TaNbTe₄ (P6̄m2, #187) by r2SCAN+rVV10 → ΔE_hull 16 meV atom⁻¹, E_coh 4.66 eV atom⁻¹, DOS at EF 0.35 per eV per atom, band-structure Sommerfeld coefficient γ_band 4.98 mJ/(mol K²), calculated density 7.81 g/cm³, formation energy E_f calculated with spin–orbit coupling (SOC) -0.470 eV atom⁻¹
Ba₂Ag₂TiSe₄S (Cm, #8), on the lattice of Ba2Ag2ZrSe4S by PBEsol+DMFT → electronic specific heat coefficient 1.96 mJ/(mol K²)
Ba₄Zn₃Si₅ (P6̄m2, #187) by r2SCAN → ΔE_hull 43 meV atom⁻¹, E_coh 3.44 eV atom⁻¹, DOS at EF 0.39 per eV per atom, band-structure Sommerfeld coefficient γ_band 11.0 mJ/(mol K²), calculated density 4.62 g/cm³
VCuZn (I4mm, #107) by r2SCAN → ΔE_hull 21 meV atom⁻¹, E_coh 3.40 eV atom⁻¹, DOS at EF 0.42 per eV per atom, band-structure Sommerfeld coefficient γ_band 3.00 mJ/(mol K²), calculated density 7.62 g/cm³
ScRuPtAl (F4̄3m, #216) by r2SCAN → ΔE_hull 10 meV atom⁻¹, E_coh 5.93 eV atom⁻¹, DOS at EF 0.08 per eV per atom, band-structure Sommerfeld coefficient γ_band 0.76 mJ/(mol K²), calculated density 10.13 g/cm³, formation energy E_f calculated with spin–orbit coupling (SOC) -1.023 eV atom⁻¹
Sc₃MgIr₄ (R3̄m, #166) by r2SCAN → ΔE_hull 0.0 meV atom⁻¹, E_coh 6.25 eV atom⁻¹, DOS at EF 0.36 per eV per atom, band-structure Sommerfeld coefficient γ_band 6.80 mJ/(mol K²), calculated density 11.97 g/cm³, formation energy E_f calculated with spin–orbit coupling (SOC) -0.939 eV atom⁻¹
InSbSe (Cm) by r2SCAN+rVV10 → molar heat capacity at constant volume at 50 K 33.9 J/(mol K), molar heat capacity at constant volume at 100 K 56.4 J/(mol K), molar heat capacity at constant volume at 200 K 69.0 J/(mol K), molar heat capacity at constant volume at 298 K 72.0 J/(mol K), molar heat capacity at constant volume at 600 K 74.1 J/(mol K), molar heat capacity at constant volume at 1000 K 74.7 J/(mol K)
NbVWRu (F4̄3m, #216) by r2SCAN → ΔE_hull 74 meV atom⁻¹, E_coh 6.52 eV atom⁻¹, DOS at EF 0.38 per eV per atom, band-structure Sommerfeld coefficient γ_band 3.60 mJ/(mol K²), calculated density 11.79 g/cm³, formation energy E_f calculated with spin–orbit coupling (SOC) -0.165 eV atom⁻¹
Rb₄TlBr₆ (P4/mnc, #128) by r2SCAN+rVV10 → ΔE_hull 29 meV atom⁻¹, E_coh 2.95 eV atom⁻¹, DOS at EF 0.13 per eV per atom, band-structure Sommerfeld coefficient γ_band 3.5 mJ/(mol K²), calculated density 4.50 g/cm³, formation energy E_f calculated with spin–orbit coupling (SOC) -1.618 eV atom⁻¹
PbAl₂O(BO₃)₂ (R32, #155) by r2SCAN, harmonic → high-to-low edge ratio of the lowest-lying vibrational band gap at the r2SCAN level (1 if no gap opens) 1.1, vibrational zero-point energy at the r²SCAN level 97.9 meV atom⁻¹, entropy of lattice vibrations at 298 K at the r2SCAN level 216 J/(mol K)
Hf5Sn4 (P63/mcm) by r2SCAN → 50 K vibrational entropy 47.7 J/(mol K), 100 K vibrational entropy 141.3 J/(mol K), 200 K vibrational entropy 275.4 J/(mol K), 298 K vibrational entropy 360.0 J/(mol K), 600 K vibrational entropy 514.8 J/(mol K), 1000 K vibrational entropy 629.1 J/(mol K)
perovskite PrCrO₃ by r2SCAN+U → molar heat capacity at constant volume at 50 K 13.0 J/(mol K), molar heat capacity at constant volume at 100 K 37.0 J/(mol K), molar heat capacity at constant volume at 200 K 76.0 J/(mol K), molar heat capacity at constant volume at 298 K 96.5 J/(mol K), molar heat capacity at constant volume at 600 K 116.0 J/(mol K), molar heat capacity at constant volume at 1000 K 121.5 J/(mol K)